With DFT (r2SCAN), we obtain for a neutral Ga vacancy in CuGaSn2O6 [R3] (40-atom cell) a mean outward shift of the defect site's first shell of neighbours of 0.177 Å and a largest shift of a host atom of 0.383 Å.
With DFT (r2SCAN), we obtain for the point defect V_Pb[0] (site 3 of 3) in triclinic lead cadmium sulfide (PbCdS2) [P1] (24-site supercell) a mean outward shift of the defect site's first shell of neighbours of 0.072 Å and a largest shift of a host atom of 0.152 Å.
With DFT (r2SCAN), we obtain for the point defect V_O[0] (3-fold site) in trigonal potassium hafnium oxide (K4Hf5O12) [P-3m1] (42-site supercell) a mean outward shift of the defect site's first shell of neighbours of 0.035 Å and a largest shift of a host atom of 0.082 Å.
Calculations on the point defect V_Cu[0] (site 1 of 2) in hexagonal NbCu2 intermetallic [P6_3/mmc] (36-site supercell) with DFT (r2SCAN) yield a mean outward shift of the defect site's first shell of neighbours of -0.077 Å and a largest shift of a host atom of 0.123 Å.
Calculations on the point defect Sn_Zn[0] (next to 2 Sn and 2 Zn) in tetragonal Sr2Zn5Sn3 intermetallic [P4mm] (30-site supercell) with DFT (r2SCAN) yield a mean outward shift of the defect site's first shell of neighbours of 0.148 Å and a largest shift of a host atom of 0.173 Å.
Calculations on the point defect V_Pd[0] in monoclinic scandium palladium germanide (Sc5Pd4Ge6) [C2/m] (30-site supercell) with DFT (r2SCAN) yield a mean outward shift of the defect site's first shell of neighbours of -0.038 Å and a largest shift of a host atom of 0.151 Å.
Calculations on a neutral Ni-on-Au antisite in La2Ni3AuAs4 [P-4m2] (40-atom cell) with DFT (r2SCAN) yield a mean outward shift of the defect site's first shell of neighbours of -0.170 Å and a largest shift of a host atom of 0.170 Å.
With DFT (r2SCAN), we obtain for the point defect Sb_As[0] (site 2 of 3) in triclinic In6P2As3Sb [P1] (24-site supercell) a mean outward shift of the defect site's first shell of neighbours of 0.116 Å and a largest shift of a host atom of 0.183 Å.
Calculations on the point defect V_Co[0] in tetragonal La2Co2GeSi [P4mm] (24-site supercell) with DFT-PBEsol yield a mean outward shift of the defect site's first shell of neighbours of -0.145 Å and a largest shift of a host atom of 0.211 Å.
Calculations on the point defect Ga_Sb[0] in triclinic In3Ga2P4Sb [P1] (40-site supercell) with DFT (r2SCAN) yield a mean outward shift of the defect site's first shell of neighbours of -0.132 Å and a largest shift of a host atom of 0.241 Å.
Calculations on a neutral Y-on-Ag antisite in YPdAuAg [I-4m2] (32-atom cell) with DFT (r2SCAN) yield a mean outward shift of the defect site's first shell of neighbours of 0.038 Å and a largest shift of a host atom of 0.135 Å.
Calculations on the point defect V_Ga[0] in monoclinic In6Ga intermetallic [C2/m] (28-site supercell) with DFT-PBEsol yield a mean outward shift of the defect site's first shell of neighbours of -0.056 Å and a largest shift of a host atom of 0.093 Å.